Computed values

Compound  Space group  Method  Remark  Result
ZrNbPt2Pd4  P4/mmm  TM  -  average DOS within approximately ±0.2 eV of the Fermi level 0.903 states/eV per atom
PuOs4P12  Im-3  DFT (r2SCAN)  -  local magnetic moment on Pu 4.76 μ_B; local magnetic moment on Os -0.08 μ_B
Ti4ZrN4  I4/m  MACE-MPA-0 (machine-learned potential)  without LO-TO splitting  maximum zone-center phonon frequency (no LO-TO splitting) 538 cm-1
NbZn15  P-6m2  DFT (r2SCAN)  -  DOS(E_F) 0.40 per eV per atom
La2BiTe3  P-4m2  r2SCAN+rVV10  -  cell volume per atom 32.2 Å³ per atom
HoNiSb(100) (F-43m) with a TiAlN2(001) (P4/mmm) [rock salt (100)] overlayer  -  r2SCAN+rVV10  -  shortest nearest-neighbour distance across the interface 1.90 Å; interface dipole potential -1.95 eV
LaMnInS3  P21/m  r2SCAN+rVV10  -  theoretical band-gap energy 1.72 eV
BaAg2SiTe2Se2  C2  HSE06 + spin-orbit coupling  -  intrinsic σ/τ at 600 K 0.00031 ×10¹⁸ per Ω m s; intrinsic σ/τ at 900 K 0.011 ×10¹⁸ per Ω m s